DFT results

Experiment gives unstrained BP (zinc blende, F-43m) a band gap of 2.0 eV. According to DD-RSH-CAM, cubic BP (-3.6% biaxial strain in the (111) plane) has a calculated electronic band gap of 1.56 eV.
At the hybrid DFT (HSE06) level, a random alloy of GeSeS [Fdd2] shows a calculated electronic band gap of 2.77 eV.
According to hybrid DFT (HSE06), GdVO3 [P-1] has a calculated electronic band gap of 2.89 eV.
At the HISS level, AlCuCoRu(110) [F-43m, cubic] (4.1 Å film) shows a calculated electronic band gap of 0.00 eV.
At the sX-LDA level, PtPd5Mg2B [I4mm, tetragonal] shows a calculated electronic band gap of 0.00 eV.
According to r2SCAN+SOC, Sc5Ge3 [P63/mcm, hexagonal] (+3% biaxial strain in the (0001) plane) has a calculated electronic band gap of 0.00 eV.
According to hybrid DFT (HSE06), In4SnS4 [Pa-3] has a calculated electronic band gap of 2.19 eV.
According to hybrid DFT (HSE06), RaN2 [C2/c, monoclinic] has a calculated electronic band gap of 0.00 eV.
According to DFT (r2SCAN), InLaO [P4/nmm, tetragonal] has a calculated electronic band gap of 0.00 eV.
At the LDA+U level, a two-dimensional structure of Mn2MgO8 [P-3m1, trigonal] (3 layers) shows a calculated electronic band gap of 1.80 eV.
According to DFT (r2SCAN), CuAu-I Ga0.5Al0.5As has a calculated electronic band gap of 1.47 eV.
According to DFT (PBEsol), HgPdTl2Cl6(100) [C2/m, monoclinic] (10.3 Å film) has a calculated electronic band gap of 1.48 eV.
At the HSE12s level, ScLaC [Pmmn, orthorhombic] shows a calculated electronic band gap of 0.00 eV.
According to DFT (PBEsol), Ga4HgAs4S [R3m, rhombohedral] has a calculated electronic band gap of 0.22 eV.
At the hybrid DFT (HSE06) level, FeRbBr3 [P-1, triclinic] shows a calculated electronic band gap of 3.90 eV.
At the hybrid DFT (HSE06) level, GaHg2CuSe4 [Cm, monoclinic] shows a calculated electronic band gap of 0.25 eV.